DFT results

With r2SCAN+rVV10, we obtain for Mg₂In₃N₂ (#139) a ΔH_f of -0.39 eV per atom.